Calculated properties

When hexagonal Mn3Co3AsSbP [P-6, #174] is calculated with DFT (PBE), the volume of the unit cell (Z = 1) is 118.7 Å³ and the volume per atom is 13.19 Å³.
When cubic InW2O6 [Fm-3m, #225] is calculated with r2SCAN+rVV10, the volume of the unit cell (36 atoms) is 465.8 Å³.
When orthorhombic Rb2AlS2I [Cmmm, #65] is calculated with HSEsol, the volume of the unit cell is 915.6 Å³ and the number of atoms in the cell is 24.
We ran DFT (PBEsol) on trigonal WSiC2 [P3m1, #156] and found that its volume of the unit cell is 46.10 Å³, its number of formula units Z is 1 and its volume per atom is 11.52 Å³.